Simulation summary

Calculations on C₂₀H₁₂B₂Br₂ (P2₁/c, No. 14) with r2SCAN+rVV10 shifted to the HSE06 gap yield a threshold energy for direct absorption of 1 per micrometer of 2.81 eV, a theoretical energy difference ΔE (absorption onset minus band gap) of 0.22 eV, a threshold energy for direct absorption of 10 per micrometer of 2.81 eV, an α at 589 nm (direct transitions only) of 0.00 per μm and a theoretical maximum power conversion efficiency of a 0.5 μm thick solar cell from direct absorption of 6.2 %.
With r²SCAN, we obtain for Ti3Ta2Ge3 (P63/mcm) a Fermi-level density of states of 0.65 per eV per atom.
Calculations on Gd₁₀C₄Cl₁₇ (P1̄, No. 2) with r2SCAN+rVV10 yield a B_0 of 29 GPa.
Calculations on PdSnS (Pca2₁, No. 29) with HSE06 + spin-orbit coupling yield a S_undoped(300 K) with DOS scattering of -495 uV/K, a S_undoped(600 K) with DOS scattering of -261 uV/K and a S_undoped(900 K) with DOS scattering of -181 uV/K.
Calculations on the neutral point defect Va_{As} in SrFe₂As₂ (I4/mmm, No. 139) (As-rich growth conditions) with r²SCAN yield a formation energy before geometry optimization of 3.59 eV and a change in total magnetic moment of 0.0 μB.
With PET-MAD, we obtain for a (112̄0)-oriented TaPd₂₄Cu₂Zn₁₀Al₁₁ surface (P3̄m1, No. 164) a machine learning force field (MLFF) energy of nondissociative N₂ adsorption at MLFF-relaxed geometries of -0.72 eV.
Calculations on Fe₆Al₅ (C2/m, No. 12) with r²SCAN yield a C44 of 84.8 GPa, a C55 of 81.9 GPa, a C66 of 80.1 GPa, a C15 of 3.7 GPa, a C25 of 1.4 GPa and a C35 of -10.3 GPa.
With r²SCAN, we obtain for Ca₂Ag₅Zn₁₂ (R3̄m, No. 166) a ρλ figure of merit along the worst transport axis of 17.1 ×10⁻¹⁶ Ω m².
With GGA-PBEsol, we obtain for HfTaVC2 (C2) (remark: doubtful: it relaxed to a cell whose proportions differ from the given one's by over 8%) a volume of 13 Å3/atom.
Calculations on As on Ge's site next to S on Ge's site in diamond-cubic Ge (Fd-3m) with HSE yield a total magnetic moment in charge state +1 of 0 μB.
Calculations on Cu₂GaAlS₄ (I4̄2m, No. 121) (T = 600 K) with r²SCAN yield a force from third-order IFCs as % of that from second-order IFCs at classical thermal displacements of 28, a percentage share of four-phonon interactions in the scattering of heat-conducting phonons of 23 and a tunnelling contribution as a percentage of thermal conductivity of 5.
With r2SCAN + spin-orbit coupling, we obtain for RbFe₂Te₃ (Cmcm, No. 63) an orbital magnetic moment of iron with spins along [1 0.02 0] of 0.104 μB and a Fe orbital moment for magnetization along the c axis of 0.107 μB.
With AFQMC, we obtain for tetragonal BaO2 (I4/mmm) a cohesive energy of the solid of 4.564 eV per atom.
With GGA-PBEsol, we obtain for Ti₅Te (Cmmm, No. 65) (pressurized to 4 GPa) a lowest optical phonon frequency at Γ (imaginary shown as negative) of 133.4 cm-1.
With r²SCAN, we obtain for PbAlRuO₆ (P3̄1c, No. 163) a hole effective mass in the ab plane of 6.7 m₀ and a hole eff. mass (c direction) of 2.9 m₀.
With r²SCAN, we obtain for Ba₃Ga₂Sn₄ (C2/m, No. 12) a Fermi-level density of states of 0.13 per eV per atom.
With r²SCAN, we obtain for RbZnCdBO₃Cl₂ (R3, No. 146) an orientationally averaged effective hole mass (harmonic average) of 2.418 m₀, a highest Gamma-point phonon wavenumber of the calculated cell of 1253 cm-1 and a ΔH_mix relative to RbZn₂BO₃Cl₂ (R32) and RbCd₂BO₃Cl₂ (R32) of -1.919 meV atom⁻¹.
Calculations on the point defect Li_{Zn} in Zn₂OS (I4̄2d, No. 122) with DD-RSH-CAM (remark: further charges may be stable) yield an acceptor ionization energy (0/−1) of 0.92 eV and an acceptor level (0/−1) below E_c of 2.42 eV.
Calculations on K₂Tc₃Se₆ (C2/c, No. 15) with r2SCAN shifted to the HSE06 gap yield a n(589 nm) for E ⊥ bc of 3.60, a b-axis refractive index at 589 nm of 4.03 and a refractive index at 589 nm for light polarized along c of 4.10.
With r²SCAN, we obtain for a Liᵢ-Va_{Si} pair in low quartz (SiO₂) (remark: the host may rearrange around v_Si–Li_i(0); the host may rearrange around v_Si–Li_i(-1)) an acceptor ionization energy (0/−1) of 1.94 eV.
With r2SCAN+U, scaled to measurement, we obtain for Ca2(Se2O5)(SeO3) (P-1) a Mn²⁺ emission energy (r2SCAN+U) of 2.00 eV.
With HSE, we obtain for MgIrO₄ (P2₁/c, No. 14) a ΔH_f of -1.2 eV per atom.
Calculations on LuH2Cl (R-3m) with HSE06+D3(BJ) yield a volume of 13 Å3/atom.
Calculations on Cu₇Ag (P4/mmm, No. 123) with r²SCAN yield a L* (CIELAB colour) of 85, a CIE 1976 a* coordinate of 1, a CIELAB b* of 9 and a metric chroma C*_ab of 9.
Calculations on CB electrons in Cu₃NbSe₃S (R3m, No. 160) with r2SCAN + spin-orbit coupling yield a Seebeck coefficient at 900 K and a carrier concentration of 1e+18 cm⁻³ of -742 uV/K, a Seebeck coefficient at 900 K and a carrier concentration of 1e+19 cm⁻³ of -544 uV/K, a Seebeck coefficient at 900 K and a carrier concentration of 1e+20 cm⁻³ of -346 uV/K and a Seebeck coefficient at 900 K and a carrier concentration of 1e+21 cm⁻³ of -155 uV/K.
Calculations on Ge2Si3C2 (R3m) (at 6 GPa) with DFT-LDA yield a mean density of states in a window of roughly ±0.4 eV centred on E_F of 0.151 states/eV per atom.
Calculations on RbCaCO3F (P-6m2) with DFT-LDA yield a ΔH_f of -2.7 eV per atom.
Calculations on CeCo₂Ga₈ (Pbam, No. 55) with r²SCAN yield a magnetic moment of 0.0 μB per atom.
With r²SCAN, we obtain for ThAu2In (Fm-3m) a Th 6d PDOS per atom integrated over occupied states of 2.9, a mean energy of the filled thorium 6d states measured from the Fermi level of -3.27 eV, a Th 5f PDOS per atom integrated over occupied states of 0.6, a mean energy of the filled thorium 5f states measured from the Fermi level of -2.41 eV, an Au 5d PDOS per atom integrated over occupied states of 9.5 and a mean energy of the filled gold 5d states measured from the Fermi level of -5.04 eV.
With GGA-PBEsol, we obtain for Mg₃VO₄ (P2/c, No. 13) ((100) plane strained biaxially by -2.4%) a magnetic moment of 0.0 μB per atom.
Calculations on MgTa₂Ir₃Sb₃ (Cc, No. 9) with r²SCAN yield a conduction-band effective mass of 0.64 m₀.
With r²SCAN, we obtain for LaTcRhSi2 (I-4m2) a Fermi-level DOS projected onto La 5d orbitals (per eV per La atom) of 0.58, a Fermi-level DOS projected onto La 4f orbitals (per eV per La atom) of 0.070, a Fermi-level DOS projected onto Tc 4d orbitals (per eV per Tc atom) of 0.82, a Fermi-level DOS projected onto Rh 4d orbitals (per eV per Rh atom) of 0.20 and a Fermi-level DOS projected onto Si 3p orbitals (per eV per Si atom) of 0.19.